DFT results

compound  space group  functional  remark  result
orthorhombic SnSb2O7  Cmmm  r2SCAN+rVV10  -  unit-cell volume 274.8 Å³; number of formula units Z 2; volume per atom 13.74 Å³
Y3IrAg  Fmmm  r2SCAN  -  unit-cell volume (40 atoms) 979.2 Å³; volume per atom 24.48 Å³
rhombohedral rhenium triboride  R-3m  SevenNet-0 (machine-learned potential)  doubtful: it relaxed to a cell whose proportions differ from the given one's by over 8%  unit-cell volume (hexagonal axes) 235.7 Å³; number of formula units Z 6
cubic LaZn3O4  Pm-3n  PBEsol  -  unit-cell volume (Z = 2) 198.3 Å³; volume per atom 12.39 Å³
hexagonal NiIn  P63/mmc  SevenNet-l3i5 (machine-learned potential)  -  unit-cell volume (4 atoms) 71.31 Å³
monoclinic Bi2Sb2Se3Te3  Cm  PET-OMat-S (machine-learned potential)  -  unit-cell volume 669.7 Å³; number of formula units Z 2
Sc4Ni2CuGa  R-3m  r2SCAN  -  unit-cell volume (hexagonal axes) 400.8 Å³; number of formula units Z 3
Ir2Pt2Cu3  C2/m  PET-OMat-S (machine-learned potential)  -  unit-cell volume (Z = 2) 194.5 Å³
Hf2Nb2C3N  Pmmm  BEEF-vdW  -  unit-cell volume 94.26 Å³; number of atoms in the cell 8; volume per atom 11.78 Å³
hexagonal Sc3BN4  P-6m2  PET-OMAD-S (machine-learned potential)  -  unit-cell volume (Z = 1) 96.55 Å³
YPd4Cu2Cd  R-3m  PBEsol  -  unit-cell volume (hexagonal axes, 24 atoms) 375.6 Å³
cubic ScFe4P12  Im-3  r2SCAN  -  unit-cell volume 460.4 Å³; number of atoms in the cell 34
Fr2KTbI6  Fm-3m  r2SCAN+rVV10  -  unit-cell volume (Z = 4) 1971 Å³
orthorhombic TlSrCl3  Cmcm  rev-vdW-DF2  -  unit-cell volume 615.4 Å³; number of atoms in the cell 20
monoclinic In2AgZn  Pm  PBEsol  -  unit-cell volume 81.09 Å³; number of atoms in the cell 4; volume per atom 20.27 Å³
NbW2Mo  Pm  PET-MAD-S 1.6 (machine-learned potential)  -  unit-cell volume (Z = 1) 65.48 Å³
tetragonal KTaAs2  I-42d  HSEsol  -  unit-cell volume 528.1 Å³; number of atoms in the cell 16
cubic beryllium aluminium oxide  Fd-3m  r2SCAN  -  unit-cell volume (56 atoms) 455.3 Å³; volume per atom 8.130 Å³
monoclinic La4Rh4AlIn  C2/m  PBEsol  -  unit-cell volume (20 atoms) 443.0 Å³
Sb2O3  Pnma  PBE  -  unit-cell volume (Z = 4) 411.0 Å³
monoclinic lanthanum orthotellurate  P21  r2SCAN  -  unit-cell volume 835.4 Å³; number of formula units Z 6; volume per atom 15.47 Å³
hexagonal Mo2Cu3Ni  P-6m2  PBEsol  -  unit-cell volume 76.63 Å³; number of formula units Z 1; volume per atom 12.77 Å³
SnSe  R-3m  HSE06+D3  -  unit-cell volume (hexagonal axes, Z = 6) 322.0 Å³
monoclinic beryllium hexaaluminate  P21/c  r2SCAN0  -  unit-cell volume (136 atoms) 1155 Å³